Computed values

Compound & Symmetry & Method & Result \\
\hline
Cs2 F6 Rb1 Y1 & P2$_1$/c, no. 14 & r²SCAN & cell volume V 446.2 Å³; number of formula units Z 2 \\
Pb1 Se3 Ti1 & Amm2, no. 38 & MACE-MPA-0 (machine-learned potential) & volume of the conventional unit cell 275.6 Å³; number of formula units Z 2 \\
Cu1 Nb2 O6 & P-1, no. 2 & r²SCAN & unit cell volume 111.7 Å³; number of atoms in the cell 9; volume per atom 12.41 Å³ \\
Ca1 O1 S1 & Imm2, no. 44 & r²SCAN & cell volume 109.2 Å³; number of atoms in the cell 6; volume per atom 18.20 Å³ \\
Zr2Co3NiSi4 & C222 & PET-OMat-S (machine-learned potential) & volume of the conventional unit cell (20 atoms) 272.0 Å³ \\
Ga2 Na1 Te4 Tl1 & I422, no. 97 & PET-MAD-S 1.6 (machine-learned potential) & unit cell volume 486.2 Å³; number of formula units Z 2 \\
4H-ZnSe & P6$_3$mc, no. 186 & GGA-PBE & unit cell volume 188.5 Å³; number of formula units Z 4 \\
Sc2GaP3 & P-6m2 & optB88-vdW & unit-cell volume 113.9 Å³; number of formula units Z 1; volume per atom 18.98 Å³ \\
Sr2RuS4 & I4/mmm & r²SCAN & volume of the conventional unit cell 319.2 Å³; number of atoms in the cell 14; volume per atom 22.80 Å³ \\
Ga2 La4 N1 & I4/mmm, no. 139 & GGA-PBEsol & unit cell volume (14 atoms) 376.0 Å³; volume per atom 26.86 Å³ \\
CaAg2S4 & I41/a & GGA-PBEsol & unit cell volume (28 atoms) 575.1 Å³ \\
Ge1 Si1 Zr2 & Pmmm, no. 47 & LDA & unit cell volume (4 atoms) 71.46 Å³ \\